Simulation summary

1. Hg2Ta2O7 (Fd-3m): DFT-r2SCAN (remark: no self-trapped carrier was found) electron self-trapping energy 0.00 eV